| Compound | Space group | Method | Cell volume (Z = 6) [Å³] | Volume per atom [Å³] |
|---|---|---|---|---|
| AlInSe2S | P6_1, #169 | r²SCAN | 774.6 | 25.82 |